Calculated properties

We ran HSE06+D3(BJ) on Bi8Se5STe6 in Pm (remark: doubtful: it includes the strain energy of another functional's geometry) and found that its energy of mixing from Bi4Se3Te3 and Bi4S3Te3 in the R3m structure is 0.224 meV/atom.